Q: What does HSE06 give for CdYSbTe in P3m1?
A: The unit-cell volume is 130.2 Å³ and the number of atoms in the cell is 4.